{"formula": "Cu6TiTaS8", "sg": "P-4m2", "xc": "DFT-r2SCAN", "states at the Fermi level [per eV per atom]": 0.64}
{"formula": "ordered KInI0.5Br2.5", "sg": "P1", "xc": "DFT-r2SCAN", "volume [Å³ per atom]": 37.8}
{"formula": "CaNi2O(PO4)2", "sg": "Pnma", "xc": "r2SCAN+U", "calculated band gap [eV]": 0.00}
{"formula": "ZrFe6Ge6", "sg": "Immm", "xc": "DFT-r2SCAN", "states at the Fermi level [per eV per atom]": 0.36}
{"formula": "TiMnSi", "sg": "P-62m", "xc": "DFT-r2SCAN", "magnetisation [T]": 0.67, "spin polarisation at Fermi level [%]": 29}
{"formula": "NiTiO3(0001)/InAs(111)A", "xc": "r2SCAN+rVV10", "work of separation [J/m²]": 1.14, "shortest distance across [Å]": 2.26, "interface dipole [eV]": -0.647}
{"formula": "CrB(010)/CdZnTe2(100) [zincblende (110)]", "xc": "r2SCAN+rVV10", "remark": "this method failed a lab check: work of separation", "work of separation [J/m²]": 1.78}
{"formula": "La4AgAu3", "sg": "Pm", "xc": "DFT-r2SCAN", "resistivity times mean free path along worst axis [×10⁻¹⁶ Ω m²]": 33.1}